DFT results

Q: What does r2SCAN+rVV10 give for MgHgSn2As4 (I-4)?
A: The mass per unit volume is 5.71 g cm⁻³, the energy above the convex hull of competing phases is 13 meV/atom and the cohesion energy is 2.93 eV per atom.

Task: estimate the r2SCAN result for amorphous Co54Fe30B16 (remark: a learned potential made the glass).
Answer: mass density ρm 8.063 g cm⁻³, mean coordination number 12.2, mean bond length ⟨d⟩ 2.451 Å and formation energy per atom 0.020 eV per atom

Q: What does r2SCAN give for Sr2YO3 (Immm)?
A: The mass per unit volume is 5.49 g cm⁻³, the energy above the convex hull of competing phases is 146 meV/atom, the cohesion energy is 5.67 eV per atom and the DOS at EF is 0.23 per eV per atom.

Task: estimate the r2SCAN result for Sr2Al2HfO7 (P-42_1m).
Answer: mass per unit volume 4.83 g cm⁻³, energy above the convex hull of competing phases 105 meV/atom and cohesion energy 6.44 eV per atom

Task: estimate the r2SCAN+rVV10 result for amorphous Al38Zr35Si27 oxide (remark: a learned potential made the glass).
Answer: mass density ρm 3.790 g cm⁻³, elastic modulus 106.926 GPa, avg. CN of cations 4.950, mean bond length ⟨d⟩ 1.906 Å and formation energy per atom -3.274 eV per atom